Calculated properties

At the EAM (force field) level, PtPd3Ni4 (space group I4/mmm) shows a cell volume V (Z = 2) of 206.8 Å³ and a volume per atom of 12.92 Å³.
According to MS0, Ba$_2$PbSrO$_4$ (space group Cmmm) has a cell volume V (16 atoms) of 311.2 Å³.
According to HSE, Sr$_4$NiPtZn$_2$N$_2$ (space group I4/mmm) has a cell volume V of 438.3 Å³, a number of atoms in the cell of 20 and a volume per atom of 21.92 Å³.
At the r²SCAN level, Ti3SnN2 (space group P63/mmc) shows a cell volume V of 151.4 Å³, a number of atoms in the cell of 12 and a volume per atom of 12.62 Å³.